Formula & Symmetry & Theory & L* & CIELAB a* & Color parameter b* & CIELAB chroma \\
\hline
LaPd₂P₂ & No. 129 & r2SCAN & 71 & -2 & 0.00 & 2 \\